HSE06 hybrid DFT run on Hg2Cd3Se4Te in R3m finished: volume of the unit cell (hexagonal axes) = 910.7 Å³, number of formula units Z = 3, volume per atom = 30.36 Å³
r2SCAN meta-GGA run on Ag2Rb2GeS4 in C2/c finished: cell volume V (36 atoms) = 961.2 Å³
DFT (PBEsol) run on CaGeSi in I4_1md finished: unit cell volume = 256.6 Å³, number of atoms in the cell = 12
DFT (PBE) run on ZrSiC2 in P63mc finished: cell volume V (8 atoms) = 107.5 Å³
r2SCAN meta-GGA run on OsLa3Ca6 in P6_3/mmc finished: conventional cell volume = 801.4 Å³, number of formula units Z = 2
PET-OMat-S (machine-learned potential) run on ZnCa2N2 in I4/mmm finished: unit cell volume (Z = 2) = 163.6 Å³
HSE06 hybrid DFT run on La3P2Te in Immm finished: cell volume V (Z = 2) = 354.0 Å³, volume per atom = 29.50 Å³
vdW-DF-cx run on Ta2Te in P4/nmm finished: cell volume V = 126.8 Å³, number of atoms in the cell = 6